First-principles data

Crystal  Symmetry  Method  Isochoric heat capacity (50 K) [J/(mol K)]  Isochoric heat capacity (100 K) [J/(mol K)]  Isochoric heat capacity (200 K) [J/(mol K)]  Isochoric heat capacity (298 K) [J/(mol K)]  Isochoric heat capacity (600 K) [J/(mol K)]  Isochoric heat capacity (1000 K) [J/(mol K)]
C18H14MnN8O4  P-1  r²SCAN+rVV10  126  256  419  536  756  905
SnGeTe2  R3m  r²SCAN+rVV10  55.6  83.2  95.2  97.6  99.2  99.6
SrZrSi2O7  P2_1/c  DFT-r2SCAN  29  78  146  187  242  262
Li2MgSiO4  P21/c  DFT-r2SCAN  8.8  37.6  95.2  132.0  176.0  190.4
trigonal chromium(III) sulfide (Cr2S3)  -  DFT-r2SCAN  13.5  49.5  93.5  109.0  120.5  123.0
scheelite-type neodymium arsenate (NdAsO4)  -  DFT-r2SCAN  16.8  47.4  88.2  110.4  136.2  144.6
NASICON-type lithium titanium phosphate (LiTi2(PO4)3)  -  DFT-r2SCAN  41  115  225  292  387  423
Ba3Fe2PtO9  P6_3mc  r²SCAN+U  61  152  261  310  356  368